Simulation summary

Q: What does DFT (r2SCAN) give for L21 HfNi$_{2}$Ga (on the lattice of TiNi2Ga)?
A: The DOS near E$_{F}$ (about ±0.2 eV) is 0.634 states/eV per atom, the average electron speed at the Fermi level is 3.671 10⁵ m/s, the maximum local spin moment is 0.000 Bohr magnetons, the Drude plasma energy ħω_p averaged over directions is 4.494 eV and the direction-averaged ρλ is 9.655 10⁻¹⁶ Ω m².

Task: estimate the DFT (PBEsol) result for Sc$_{2}$SbAs (R-3m).
Answer: DOS near E$_{F}$ (about ±0.2 eV) 0.199 states/eV per atom, average electron speed at the Fermi level 6.633 10⁵ m/s, Hill shear modulus 44.46 GPa, Young's modulus (Voigt–Reuss–Hill average) 112.9 GPa, C11 134.5 GPa and C12 45.28 GPa

Task: estimate the DFT (PBEsol) result for Mn$_{2}$CoPd$_{3}$ (Cmmm) (on the lattice of Mn2CoNi3).
Answer: DOS near E$_{F}$ (about ±0.2 eV) 1.345 states/eV per atom, electron spin polarization in an energy window around E$_{F}$ 26.95 % and maximum local spin moment 2.335 Bohr magnetons

Q: What does DFT (PBEsol) give for Ta$_{3}$VIr$_{2}$ (Fmm2)?
A: The DOS near E$_{F}$ (about ±0.2 eV) is 0.899 states/eV per atom.

Q: What does HSE03 give for Pd$_{6}$CuAl$_{2}$ (Fmmm)?
A: The DOS near E$_{F}$ (about ±0.2 eV) is 0.262 states/eV per atom.

Q: What does DFT-LDA give for CdI2-type hafnium ditelluride (-1.2% biaxial strain in the (0001) plane)?
A: The DOS near E$_{F}$ (about ±0.2 eV) is 0.327 states/eV per atom, the average electron speed at the Fermi level is 5.933 10⁵ m/s, the E(ε) − E(0) is 2.629 meV/atom and the average in-plane normal stress (+ tensile, − compressive) is -1.180 GPa.

Q: What does r2SCAN+SOC give for Ta3W4 (I4/mmm)?
A: The DOS near E$_{F}$ (about ±0.2 eV) is 0.556 states/eV per atom.

Task: estimate the hybrid DFT (HSE06) result for Cu$_{3}$Bi (I4/mmm) (on the lattice of Ni3Bi) (remark: doubtful: it relaxed to a cell whose proportions differ from the given one's by over 8%).
Answer: DOS near E$_{F}$ (about ±0.2 eV) 0.253 states/eV per atom and average electron speed at the Fermi level 9.408 10⁵ m/s

Task: estimate the DFT (r2SCAN) result for PdCuAuIn (Pmmm) (at 1.5 GPa).
Answer: DOS near E$_{F}$ (about ±0.2 eV) 0.365 states/eV per atom and average electron speed at the Fermi level 7.817 10⁵ m/s

Task: estimate the vdW-DF-C09 result for TaMo$_{2}$ (P4/mmm).
Answer: DOS near E$_{F}$ (about ±0.2 eV) 0.475 states/eV per atom

Q: What does hybrid DFT (HSE06) give for HfFe$_{5}$ (F-43m) (+1.2% uniaxial strain along [110])?
A: The DOS near E$_{F}$ (about ±0.2 eV) is 0.196 states/eV per atom, the electron spin polarization in an energy window around E$_{F}$ is 30.09 %, the maximum local spin moment is 3.180 Bohr magnetons, the E(ε) − E(0) is 1.396 meV/atom and the uniaxial stress (tension positive) is 2.642 GPa.

Task: estimate the DFT (r2SCAN) result for Co3Ru (P-6m2).
Answer: DOS near E$_{F}$ (about ±0.2 eV) 0.943 states/eV per atom, average electron speed at the Fermi level 3.344 10⁵ m/s, electron spin polarization in an energy window around E$_{F}$ -21.88 % and maximum local spin moment 1.935 Bohr magnetons

Q: What does DFT (r2SCAN) give for Sc$_{3}$AgIn$_{2}$(110) surface (P4/mmm) (4.7 Å film)?
A: The DOS near E$_{F}$ (about ±0.2 eV) is 1.180 states/eV per atom.

Q: What does DFT (PBEsol) give for MnNi$_{7}$ (I4/mmm)?
A: The DOS near E$_{F}$ (about ±0.2 eV) is 1.319 states/eV per atom, the electron spin polarization in an energy window around E$_{F}$ is -47.44 % and the maximum local spin moment is 3.129 Bohr magnetons.

Q: What does HSE12s give for NiPS(010) surface (Pca2$_{1}$) (11.0 Å film)?
A: The DOS near E$_{F}$ (about ±0.2 eV) is 0.240 states/eV per atom.

Q: What does DFT (PBEsol) give for Pd$_{7}$Al (I4/mmm)?
A: The DOS near E$_{F}$ (about ±0.2 eV) is 1.127 states/eV per atom.

Q: What does WC give for Ag$_{3}$BiSe$_{4}$ (C2/m)?
A: The DOS near E$_{F}$ (about ±0.2 eV) is 0.383 states/eV per atom.

Q: What does AM05+SOC give for Cr$_{2}$AlN (P6$_{3}$/mmc)?
A: The DOS near E$_{F}$ (about ±0.2 eV) is 1.140 states/eV per atom, the maximum local spin moment is 1.281 Bohr magnetons and the magnitude of the largest atomic orbital magnetic moment is 0.005 Bohr magnetons.

Q: What does vdW-DF2 give for TaRhAu (I4mm)?
A: The DOS near E$_{F}$ (about ±0.2 eV) is 0.585 states/eV per atom and the average electron speed at the Fermi level is 3.723 10⁵ m/s.

Q: What does DFT (PBEsol) give for Ir$_{2}$Pd$_{2}$SbAs (P4mm)?
A: The DOS near E$_{F}$ (about ±0.2 eV) is 0.159 states/eV per atom.

Task: estimate the DFT (r2SCAN) result for MgZr$_{3}$Ti$_{2}$ (P4/mmm).
Answer: DOS near E$_{F}$ (about ±0.2 eV) 1.006 states/eV per atom, Drude plasma energy ħω_p averaged over directions 3.605 eV, in-plane Drude plasma frequency 3.967 eV, unscreened plasma frequency along c 2.740 eV, direction-averaged ρλ 13.35 10⁻¹⁶ Ω m² and ρλ figure of merit for basal-plane transport 10.71 10⁻¹⁶ Ω m²

Q: What does DFT (PBEsol) give for MnBGe (P2$_{1}$/m)?
A: The DOS near E$_{F}$ (about ±0.2 eV) is 0.230 states/eV per atom.

Task: estimate the optB88-vdW result for Ag$_{2}$Cu$_{3}$Al$_{2}$ (C2/m) (-3% uniaxial strain along [001], other dimensions held).
Answer: DOS near E$_{F}$ (about ±0.2 eV) 0.260 states/eV per atom

Task: estimate the WC result for CuZn$_{2}$Ga (P4/mmm).
Answer: DOS near E$_{F}$ (about ±0.2 eV) 0.295 states/eV per atom

Q: What does DFT (r2SCAN) give for Nb$_{2}$Ru$_{2}$CN (Pm) (on the lattice of Mo2Ru2CN)?
A: The DOS near E$_{F}$ (about ±0.2 eV) is 0.640 states/eV per atom, the Drude plasma energy ħω_p averaged over directions is 3.808 eV and the direction-averaged ρλ is 11.56 10⁻¹⁶ Ω m².

Task: estimate the SCAN+rVV10 result for Ba$_{2}$Cu$_{2}$PAs (P-6m2) (+3% biaxial strain in the (10-10) plane, other dimensions held).
Answer: DOS near E$_{F}$ (about ±0.2 eV) 0.118 states/eV per atom

Q: What does HISS give for Ta$_{3}$CrAl$_{2}$C$_{2}$ (P3m1) (+1% biaxial strain in the (0001) plane)?
A: The DOS near E$_{F}$ (about ±0.2 eV) is 0.271 states/eV per atom, the E(ε) − E(0) is 2.832 meV/atom and the average in-plane normal stress (+ tensile, − compressive) is 2.881 GPa.

Task: estimate the DFT (r2SCAN) result for TaPt$_{2}$ (Cmcm).
Answer: DOS near E$_{F}$ (about ±0.2 eV) 0.357 states/eV per atom

Q: What does DFT-LDA give for Ti$_{2}$PtSi$_{2}$ (Immm)?
A: The DOS near E$_{F}$ (about ±0.2 eV) is 0.669 states/eV per atom.

Q: What does hybrid DFT (HSE06) give for Sc$_{6}$RhAs$_{2}$(10-10) surface (P-62m) (19.0 Å film)?
A: The DOS near E$_{F}$ (about ±0.2 eV) is 0.730 states/eV per atom.

Task: estimate the DFT (PBEsol) result for CaAgZn$_{2}$ (R3m).
Answer: DOS near E$_{F}$ (about ±0.2 eV) 0.463 states/eV per atom, average electron speed at the Fermi level 7.455 10⁵ m/s, Hill shear modulus 23.01 GPa, Young's modulus (Voigt–Reuss–Hill average) 59.05 GPa, C11 112.2 GPa and C12 41.11 GPa

Q: What does BEEF-vdW give for TiPd$_{3}$Zn$_{2}$(110) surface (P4/mmm) (8.1 Å film)?
A: The DOS near E$_{F}$ (about ±0.2 eV) is 0.655 states/eV per atom, the electron spin polarization in an energy window around E$_{F}$ is 11.12 % and the maximum local spin moment is 0.812 Bohr magnetons.